First-principles data

Th4N4Cl3F (space group Cm) by r2SCAN meta-GGA (remark: doubtful: the cell and its end members may not have kept one structure) => mixing enthalpy with respect to R-3m ThNF and R-3m ThNCl 22.20 meV per atom